DFT-r2SCAN gives the (La_Ca–O_F) defect complex in fluorite CaF2 a binding energy (positive if they attract) (La_Ca(+1) + O_F(0) → La_Ca–O_F(+1)) of 0.05 eV and a binding energy (positive if they attract) (La_Ca(+1) + O_F(-1) → La_Ca–O_F(0)) of 1.24 eV.